When Hg4Be3SnTe8 [P-4] is calculated with r²SCAN+rVV10, the magnetic moment is 0.00 μB per formula unit.
When Li5NbO5 [C2/m] is calculated with r2SCAN, the magnetic moment is 0.00 μB per formula unit.
When NdBiTe [P4/nmm] is calculated with r2SCAN (remark: 4f moments left out), the magnetic moment is 0.00 μB per formula unit.
When Mg4Nb2WO12 [R-3] is calculated with r2SCAN, the magnetic moment is 0.00 μB per formula unit.
When MnVFeO4 [C2/c] is calculated with PBE+U (remark: another spin order may be lower), the magnetic moment is 2.00 μB per formula unit.
When BiCdZnO2(PO4) [Pnma] is calculated with PBEsol, the magnetic moment is 0.00 μB per formula unit.
We ran r2SCAN on Rh2ZnTe [P4/nmm] and found that its magnetic moment is 0.00 μB per formula unit.
We ran r²SCAN+rVV10 on Ni2TiS3 [P-3m1] (remark: the magnetic order is undecided) and found that its magnetic moment is 0.00 μB per formula unit.
We ran r²SCAN+rVV10 on K2Co(CO3)2 [C2/m] and found that its magnetic moment is 0.00 μB per formula unit.
We ran r²SCAN+U on KSr2LaFe2Os2O12 [P4/mmm] and found that its magnetic moment is 0.00 μB per formula unit.
When Ge3Sb4 [R-3m] is calculated with r²SCAN+rVV10, the magnetic moment is 0.00 μB per formula unit.
We ran PBEsol on FeCoSn [P3m1] (remark: another spin order may be lower) and found that its magnetic moment is 3.01 μB per formula unit.